Formula; Symmetry; Functional; Result; measured
scandium neptunium sulfide (Sc3NpS6); #11; DFT (r2SCAN); site-projected magnetic moment of Np 3.64 μB; -
UI3Cl; #12; r2SCAN+rVV10; "site-projected magnetic moment of U 1.88 μB; site-projected magnetic moment of Cl -0.05 μB"; -
vanadyl hydroxide (VO(OH)2); #15; r2SCAN+U+rVV10; site-projected magnetic moment of V 0.74 μB; -
MnFeF5·2H2O; Imma; r2SCAN+U; "site-projected magnetic moment of Mn 4.24 μB; site-projected magnetic moment of Fe -4.07 μB"; MnFeF5(H2O)2 (phase not stated): ordered moment = 4.93 μB (for Mn, 1.5 K, Mn2+, neutron powder diffraction), ordered moment = 3.43 μB (for Fe, 1.5 K, Fe3+, neutron powder diffraction)
brownmillerite-type Ca2MnGaO5; #46; DFT (r2SCAN); site-projected magnetic moment of Mn 3.29 μB; -
Ti-Nb-Ni compound Ti2NbNi2; #127; DFT (r2SCAN); "site-projected magnetic moment of Ti 0.05 μB; site-projected magnetic moment of Nb 0.31 μB; site-projected magnetic moment of Ni 0.13 μB"; -
Zr-Ni-In compound ZrNi12In3; #123; DFT (r2SCAN); site-projected magnetic moment of Zr -0.04 μB; -
Sc5Ni2Bi; I4/mcm; DFT (r2SCAN); site-projected magnetic moment of Ni -0.04 μB; -
manganese rhodium oxide (MnRhO4); #65; r2SCAN+U; "site-projected magnetic moment of Mn 2.62 μB; site-projected magnetic moment of Rh -0.41 μB"; -
sodium chromium selenide (NaCrSe2); #166; DFT (r2SCAN); "site-projected magnetic moment of Cr 2.97 μB; site-projected magnetic moment of Se -0.10 μB"; ordered moment = 2.3 μB (for Cr, neutron diffraction)
sodium uranium titanium sulfide (NaUTiS4); #74; DFT (r2SCAN); "site-projected magnetic moment of U 2.03 μB; site-projected magnetic moment of Ti 0.69 μB"; -
cubic spinel cadmium chromite; -; r2SCAN+U; site-projected magnetic moment of Cr 2.49 μB; -